DFT results

DFT-PBE gives ZrSi3O8 (No. 10) a cell volume (Z = 1) of 110.9 Å³.

r2SCAN-L predicts that cristobalite-type PNO (No. 24) has a cell volume of 148.1 Å³, a number of formula units Z of 4 and a volume per atom of 12.34 Å³.

DFT-PBEsol gives TiCrC2 (No. 166) a cell volume (hexagonal axes, Z = 3) of 107.2 Å³.

r2SCAN+rVV10 gives K2HoCl5 (No. 62) a cell volume (Z = 4) of 821.8 Å³.

PET-OMat-S (machine-learned potential) gives Co2TiSi2 (No. 139) a cell volume (Z = 2) of 128.5 Å³ and a volume per atom of 12.85 Å³.

vdW-DF2 gives Cu4SnPbSe6 (No. 8) a cell volume of 655.5 Å³ and a number of formula units Z of 2.

DFT-HSE06 gives Ir3Zn (No. 65) a cell volume of 111.5 Å³, a number of atoms in the cell of 8 and a volume per atom of 13.93 Å³.

r2SCAN+rVV10 predicts that BiCoS (P213) has a cell volume (Z = 4) of 208.9 Å³ and a volume per atom of 17.41 Å³.

PET-OMat-S (machine-learned potential) gives Ta8MnMo (No. 2) a cell volume (10 atoms) of 172.8 Å³.

r2SCAN+D4 predicts that MoSeS (No. 166) has a cell volume (hexagonal axes) of 698.4 Å³ and a number of formula units Z of 12.

SevenNet-0 (machine-learned potential) predicts that In5P2As3 (No. 5) has a cell volume of 561.8 Å³, a number of atoms in the cell of 20 and a volume per atom of 28.09 Å³.

PBE+D3(BJ) predicts that WMoSe3Te (No. 156) has a cell volume of 250.2 Å³, a number of formula units Z of 2 and a volume per atom of 20.85 Å³.

PET-OMat-S (machine-learned potential) gives TiCoGe (No. 62) a cell volume (12 atoms) of 166.6 Å³.

DFT (LDA) gives C8H10 (No. 61) a cell volume (Z = 4) of 584.8 Å³ and a volume per atom of 8.122 Å³.

DFT-PBE predicts that Fe3CoPt3Ni5 (No. 25) has a cell volume (Z = 1) of 149.7 Å³.

PET-OMAD-S (machine-learned potential) gives LiH (Fm-3m) a cell volume (Z = 4) of 62.40 Å³.

DFT-r2SCAN predicts that Cu7Sn3 (No. 12) has a cell volume (20 atoms) of 297.2 Å³.

GFN1-xTB (tight binding) gives zinc-blende GaN a cell volume of 103.3 Å³ and a number of atoms in the cell of 8.

HISS gives Hf2Ti2O (No. 164) a cell volume (Z = 1) of 81.59 Å³ and a volume per atom of 16.32 Å³.

r2SCAN+rVV10 gives RbClF4 (No. 140) a cell volume of 433.7 Å³, a number of formula units Z of 4 and a volume per atom of 18.07 Å³.

DFT-r2SCAN predicts that HfCrP (Pnma) has a cell volume of 178.1 Å³ and a number of atoms in the cell of 12.

DFT-PBEsol gives HgZnSeTe (No. 160) a cell volume (hexagonal axes, 12 atoms) of 340.2 Å³ and a volume per atom of 28.35 Å³.

r2SCAN+rVV10 gives GeAs4Te8 (No. 216) a cell volume of 1628 Å³ and a number of atoms in the cell of 52.

DFT-r2SCAN predicts that Gd4O4Se3 (No. 38) has a cell volume of 410.5 Å³ and a number of atoms in the cell of 22.